formula & space group & method & conventional cell volume (Z = 2) [Å³] & volume per atom [Å³] \\
\hline
barium nickel sulfide (BaNiS$_3$) & #194 & r2SCAN+rVV10 & 212.4 & 21.24 \\